Calculated properties

r2SCAN run on Be5Te3Se2 [I-4m2] finished: second-order elastic constant C11 = 136 GPa, second-order elastic constant C12 = 20.1 GPa, second-order elastic constant C13 = 43.3 GPa, second-order elastic constant C33 = 110 GPa, second-order elastic constant C44 = 57.5 GPa, second-order elastic constant C66 = 35.4 GPa
r2SCAN run on PtPd6CaSr2B2 [R-3m, #166] finished: ratio of absorption cross-section to particle volume for a small sphere suspended in water at wavelengths of 400 to 700 nm = 21 μm²/μm³, ratio of absorption cross-section to particle volume for a small sphere suspended in water at wavelengths of 700 to 1350 nm = 5.9 μm²/μm³
r2SCAN run on Ba3TiSn2O9 [P-3m1] finished: maximum phonon frequency = 756 1/cm, highest Γ-point LO phonon wavenumber = 752 1/cm, average phonon frequency = 301 1/cm, Debye temperature from the mean phonon frequency = 577 K, widest phononic band gap = 89 1/cm, zero-point energy (ZPE) = 55.9 meV per atom
r2SCAN with HSE06 band edges run on Zn2TaN3 [Cmc21], N on Zn's site, in equilibrium with the phases into which the crystal would decompose finished: defect formation energy at the valence band maximum (q = +3) = 2.63 eV, defect formation energy at the valence band maximum (q = +2) = 3.56 eV, defect formation energy at the valence band maximum (q = +1) = 4.25 eV, defect formation energy at the valence band maximum (q = 0) = 6.08 eV, defect formation energy at the valence band maximum (q = -1) = 7.67 eV, defect formation energy at the valence band maximum (q = -2) = 10.15 eV
HSE06 run on MnTeO3 [Pnma, #62] finished: calculated band gap = 3.99 eV
r2SCAN run on BaAg3Si2 [C2/m] finished: imaginary part of the dielectric constant due to interband transitions at 3 eV = 9.6, imaginary part of the dielectric constant due to interband transitions at 5 eV = 7.0
r2SCAN run on Ba4Nb3O10 [I4/mmm] finished: bulk modulus K = 149 GPa
r2SCAN+U run on Ta10CoBa4O30 [Imm2, #44] finished: Bader partial charge averaged over Ba sites = 1.65 e, Bader partial charge averaged over Co sites = 1.42 e, Bader partial charge averaged over Ta sites = 3.06 e, Bader partial charge averaged over O sites = -1.29 e
r2SCAN run on Sn2Al3CuY3 [P-62m, #189] (remark: metallic, and in good metals electrons carry most of the heat) finished: electronic contribution to the thermal conductivity at 300 K (Wiedemann–Franz law) = 24 W m-1 K-1, bulk-to-shear modulus ratio = 1.66, longitudinal sound velocity = 5.07 km s⁻¹, shear sound velocity = 2.93 km s⁻¹, average acoustic velocity = 3.25 km s⁻¹, characteristic Debye temperature Θ = 346 K, κ_min = 0.78 W m-1 K-1
r2SCAN+D3(BJ)-ATM run on Cu5P2 [Ibam, #72] finished: DOS within ~0.4 eV of EF = 0.266 states/eV per atom
r2SCAN run on Ni3Mo4 [P6/mmm, #191] finished: ΔHf = 0.05 eV atom⁻¹
r2SCAN+rVV10 run on HgCdO2(100)/hexagonal GaN(10-10) interface finished: W_sep = 0.980 J/m², minimum interfacial distance = 1.47 Å, dipole potential step across the interface = 0.543 eV
HSE06 run on Sn2MnCl6 [P4_2/mnm, #136] finished: maximum magnitude of the atomic-sphere moment μ(Mn) = 4.50 μ_B
r2SCAN run on 27H-SiC (remark: signs depend on the cell's orientation) finished: d33 (SHG) = 10.1 pm/V, d31 (SHG) = -5.76 pm/V, d22 (SHG) = -0.89 pm/V
r2SCAN run on Zn2PdZr [Pmmn, #59] finished: Pd–Zn nearest-neighbor distance = 2.65 Å, Zr–Zn nearest-neighbor distance = 2.76 Å
r2SCAN+rVV10 run on Li2KSbI6 [R-3, #148] finished: zz component of the K electric-field-gradient tensor in its principal axis system = -0.83 ×10²¹ V/m², electric field gradient asymmetry η at the potassium nucleus = 0.00, absolute value of the nuclear quadrupole coupling constant of potassium = 1.21 MHz, highest NQR transition frequency for K = 0.605 MHz, zz component of the Li electric-field-gradient tensor in its principal axis system = 0.00 ×10²¹ V/m², zz component of the Sb electric-field-gradient tensor in its principal axis system = -0.42 ×10²¹ V/m²
HSE06 run on Cu2ZnSnS4 [I-42m], (101) surface, ending in half a plane of Zn over S, from the bulk band edges finished: surface ionisation energy = 5.70 eV; vs observed: Cu2ZnSnS4 (I-4): surface ionisation energy 5.28 eV (single crystal, XPS)
r2SCAN+rVV10 run on Sr2GeS4 [Pnma, #62] finished: mean Sr Bader volume = 19.7 Å^3, mean Ge Bader volume = 13.1 Å^3, mean S Bader volume = 36.2 Å^3
r2SCAN run on ZnCu2SiSe2S2 [Fmm2, #42], at 300 K finished: median free path of the heat carriers = 140 nm, v_median of heat-carrying phonons = 2.5 km s⁻¹, κ-weighted median phonon relaxation time = 46 ps
r2SCAN run on Mg2CoPt9 [P4/mmm] finished: ΔHf = -0.46 eV atom⁻¹
r2SCAN run on Nb3SrBa4O12 [Im-3m, #229] finished: Nb atomic magnetic moment μ(Nb) = 0.14 μ_B
HSE06 run on VPd2Zn [P4/mmm], on the lattice of VPd2Au finished: calculated band gap = 0.00 eV
r2SCAN run on ReWMoNbSe8 [Pmm2, #25], -0.75% biaxial strain in the (010) plane finished: DOS within ~0.4 eV of EF = 0.407 states/eV per atom
HSE06 run on ordered BeSn0.5Ge0.5P2 [I-4, #82], Mn replacing Sn (MnSn) finished: (0/-) level relative to the valence band maximum = 0.32 eV, (0/-) level's depth below the conduction band minimum = 1.31 eV, (-/2-) level relative to the valence band maximum = 0.91 eV, (-/2-) level's depth below the conduction band minimum = 0.72 eV